First-principles data

[r2SCAN] Ta3Cr3N (Fd-3m, No. 227): conventional cell volume = 1484 Å³, number of atoms in the cell = 112
[r2SCAN] Cr2O3 (chromium(III) oxide) (R-3c, No. 167): conventional cell volume (hexagonal axes) = 290.5 Å³, number of atoms in the cell = 30, volume per atom = 9.682 Å³
[PBE] Zr2N2O (P21/m): conventional cell volume = 129.3 Å³, number of formula units Z = 2, volume per atom = 12.93 Å³
[HSE06] W2CuNi (P4/mmm, No. 123): conventional cell volume (4 atoms) = 53.51 Å³
[PBEsol] Mg2PdZn (P4/mmm): conventional cell volume = 65.34 Å³, number of formula units Z = 1
[rev-vdW-DF2] Ge2SbBiTe5 (P3m1, No. 156): conventional cell volume (Z = 1) = 276.2 Å³, volume per atom = 30.69 Å³
[LDA] Cu2CdPbSTe3 (Cm): conventional cell volume (Z = 2) = 434.6 Å³
[HSE06] ordered Cd0.6Zn0.4Se0.4Te0.6 (Imm2, No. 44): conventional cell volume (20 atoms) = 601.5 Å³
[r2SCAN] NbFeSi (Pnma): conventional cell volume = 166.4 Å³, number of atoms in the cell = 12, volume per atom = 13.87 Å³
[r²SCAN+U] Na2CuFeO4 (I-4): conventional cell volume (Z = 2) = 189.1 Å³, volume per atom = 11.82 Å³
[r2SCAN] LaMg2H7 (P41212): conventional cell volume = 392.4 Å³, number of atoms in the cell = 40
[PBEsol] scheelite-type lanthanum arsenate: conventional cell volume = 315.1 Å³, number of formula units Z = 4, volume per atom = 13.13 Å³